- CoPdP in P4/nmm, #129, holes in the valence band: r²SCAN + SOC (remark: The undoped crystal's own electrons and holes change the coefficient by 10 μV/K or more up to 10²¹ per cm³ at 300 K, up to 10²¹ at 600 K and up to 10²¹ at 900 K, and the second set's often at heavier doping and lower temperature too. Those values, of which some even have their sign reversed, hang on the overlap, and on giving electrons and holes the same relaxation time. r2SCAN can close a real gap. HSE06 gives these bands no gap) thermoelectric power (TEP) at 600 K with doping of 1e+18 per cubic centimetre -37 uV/K, thermoelectric power (TEP) at 600 K with doping of 1e+19 per cubic centimetre -37 uV/K, thermoelectric power (TEP) at 600 K with doping of 1e+20 per cubic centimetre -36 uV/K, thermoelectric power (TEP) at 600 K with doping of 1e+21 per cubic centimetre -9 uV/K
- Sr2GaSe4 in P21/c: GGA-PBEsol hole effective mass (harmonic mean over directions) 1.597 m_e, modulus of rigidity (Hill average) 17.75 GPa, Young's modulus (Voigt–Reuss–Hill average) 45.80 GPa, Poisson's ratio (Voigt–Reuss–Hill average) 0.290, aggregate compressional wave velocity VP 3.473 km s⁻¹